Simulation summary

Formula & Symmetry & Functional & Remark & Result \\
\hline
CaGa2AlON3 & R3m & DFT-r2SCAN & - & magnetic moment 0.00 μB/formula unit \\
paramelaconite (Cu$_4$O$_3$) & - & HSE06+D3 & in its own antiferromagnetic order & net magnetic moment 0.00 μB/formula unit \\
Co$_8$GeSi$_7$ & Pm & DFT-PBEsol & - & net magnetic moment 0.00 μB/formula unit \\
CoNiCu & Imm2 & DFT-PBEsol & another spin order may be lower & total magnetic moment per formula unit 2.29 Bohr magnetons \\
UPdGa & P-62m & DFT-r2SCAN & - & magnetic moment per formula unit 0.00 μB \\
Fe$_6$AlInC$_2$ & Fm-3m & AM05 & another spin order may be lower & net magnetic moment 6.20 μB per formula unit \\
Rb$_2$In$_2$H$_3$ & C2/m & DFT-r2SCAN & - & magnetic moment 0.00 μB/formula unit \\
LiRuBi$_2$O$_6$ & R3 & DFT-HSE06 & not the ground state & total magnetic moment per formula unit 3.0 Bohr magnetons \\
Cr$_2$Rh$_3$Zn & Pmmm & DFT-r2SCAN & - & total spin moment 0.00 μB/formula unit \\
Mg2MnCdS2Te2 & Cm & DFT-r2SCAN & another spin order may be lower & total magnetic moment 5.00 μB per formula unit \\
Mn$_4$N & Pm-3m & revTPSS & doubtful & total magnetic moment 1.63 μB per formula unit \\
ReO3 & P63/mmc & DFT-PBE & - & net moment per formula unit 0.00 μB \\
Be$_2$Al$_5$Si$_2$As$_9$ & C2 & DFT-r2SCAN & - & net moment 0.00 μB/formula unit \\
CsMgGaTe$_3$ & Cmcm & optB86b-vdW & - & net moment per formula unit 0.00 μB \\
Li$_5$Hg$_2$Bi$_5$ & P4mm & DFT-PBE & - & magnetic moment 0.00 μB per formula unit \\
Ca2Ru2O7 & Fd-3m & DFT-r2SCAN & - & magnetic moment 0.00 μB per formula unit \\